DFT results

With rigid-ion Morse (force field), we obtain for zinc oxide a cell volume V (4 atoms) of 46.52 Å³.
With PET-OMAD-S (machine-learned potential), we obtain for Zn3Hg3S3TeSe2 [P31m, no. 157] a cell volume V (12 atoms) of 295.5 Å³.